- USnS (space group P4/nmm): PBEsol+SOC net spin moment 0.58 μB per atom